First-principles data

MgAsSe₃ (C2/m, No. 12) by r²SCAN+rVV10 -> unit cell volume 503.2 Å³, number of atoms in the cell 20, volume per atom 25.16 Å³